Calculated properties

In2Se3 (R3m) | r2SCAN | density: 5.47 g/cm³ | energy above competing phases: -20 meV/atom | cohesive energy: 3.16 eV/atom; vs measured: In2Se3 (P63/mmc): density = 5.67 g/cm³; In2Se3 (phase not stated): cohesive energy = 3.05 eV per atom (heats of formation)